According to SevenNet-0 (machine-learned potential), WS3 (space group Pm-3m) has a volume of the conventional unit cell of 101.2 Å³ and a number of atoms in the cell of 4.

At the DFT (PBEsol) level, cubic CsPbCl3 (space group Pm-3m) shows a unit-cell volume (5 atoms) of 176.3 Å³ and a volume per atom of 35.25 Å³.